Computed values

Ti$_{2}$Nb$_{5}$Rh [Pbam, No. 55] was studied in r²SCAN, where its unit cell volume (Z = 2) equals 272.8 Å³.

Rb$_{3}$La$_{2}$PuTe$_{6}$ [C2/m, No. 12] was studied in r2SCAN+rVV10, where its unit cell volume (Z = 2) equals 955.9 Å³.

ordered Sn$_{0.2}$Ge$_{0.8}$Te [R3m, No. 160] was studied in GGA-PBEsol, where its unit cell volume (hexagonal axes) equals 811.5 Å³ and its number of atoms in the cell equals 30.

Within r²SCAN, Ba$_{3}$SnSe$_{4}$Cl$_{2}$ [Cmc2$_{1}$, No. 36] is found to have a unit cell volume of 1420 Å³, a number of formula units Z of 4 and a volume per atom of 35.49 Å³.

Within PET-OMat-S (machine-learned potential), ZnGa$_{2}$SSe$_{3}$ [P1, No. 1] is found to have a unit cell volume of 169.8 Å³ and a number of formula units Z of 1.

Within HISS, MnNi$_{4}$ [I4/m, No. 87] (remark: doubtful: it relaxed to a cell whose proportions differ from the given one's by over 8%) is found to have a unit cell volume (Z = 2) of 121.5 Å³ and a volume per atom of 12.15 Å³.

Sr$_{2}$MgN$_{2}$ [I4/m, No. 87] was studied in r2SCAN+rVV10, where its unit cell volume equals 785.6 Å³, its number of formula units Z equals 8 and its volume per atom equals 19.64 Å³.

Within GGA-PBE, Na$_{3}$PtAu$_{2}$In$_{3}$ [P$\bar{6}$2m, No. 189] is found to have a unit cell volume (Z = 1) of 205.8 Å³.

Within r2SCAN+U, NiCoSiO4 [Imma] is found to have a unit cell volume (Z = 4) of 266.3 Å³.

Within WC, wurtzite cadmium selenide [P6$_{3}$mc, No. 186] is found to have a unit cell volume of 111.5 Å³ and a number of atoms in the cell of 4.

LaYFe$_{2}$CGe$_{2}$ [Cm, No. 8] was studied in PET-OMat-S (machine-learned potential), where its unit cell volume equals 242.0 Å³ and its number of atoms in the cell equals 14.

Cm$_{3}$Re$_{2}$O$_{10}$ [C2/m, No. 12] was studied in r²SCAN, where its unit cell volume (30 atoms) equals 381.3 Å³.

Within r²SCAN, BaAu2F8 [I422] is found to have a unit cell volume (22 atoms) of 404.6 Å³ and a volume per atom of 18.39 Å³.

SrCd$_{2}$P$_{2}$ [P$\bar{3}$m1, No. 164] was studied in r²SCAN, where its unit cell volume equals 119.9 Å³, its number of atoms in the cell equals 5 and its volume per atom equals 23.99 Å³.

Within GGA-PBE, Cd$_{3}$ZnSSe$_{3}$ [Cm, No. 8] is found to have a unit cell volume of 440.5 Å³, a number of formula units Z of 2 and a volume per atom of 27.53 Å³.

AgAlSSe [Cc, No. 9] was studied in r²SCAN, where its unit cell volume (Z = 4) equals 364.4 Å³.

rocksalt calcium telluride [Fm$\bar{3}$m, No. 225] was studied in LDA, where its unit cell volume (8 atoms) equals 240.8 Å³.

InAl$_{3}$P$_{2}$As$_{2}$ [Cm, No. 8] was studied in LDA, where its unit cell volume equals 356.2 Å³, its number of formula units Z equals 2 and its volume per atom equals 22.26 Å³.

Mn$_{23}$B$_{3}$C$_{3}$ [R3m, No. 160] was studied in GGA-PBE, where its unit cell volume (hexagonal axes, 87 atoms) equals 852.6 Å³.

BaCu2B2 [I4/mmm] was studied in GGA-PBEsol, where its unit cell volume (10 atoms) equals 157.0 Å³.

HfTiO4 [Pc] was studied in GGA-PBEsol, where its unit cell volume equals 128.0 Å³ and its number of atoms in the cell equals 12.

TaMoTe [P4/nmm] was studied in optB86b-vdW, where its unit cell volume equals 124.0 Å³ and its number of atoms in the cell equals 6.

Within LDA, TiRu$_{2}$IrO$_{8}$ [Cmm2, No. 35] is found to have a unit cell volume (24 atoms) of 245.5 Å³.

Within r²SCAN, Cu$_{3}$Ti$_{4}$O$_{12}$ [Im$\bar{3}$, No. 204] is found to have a unit cell volume (Z = 2) of 391.0 Å³.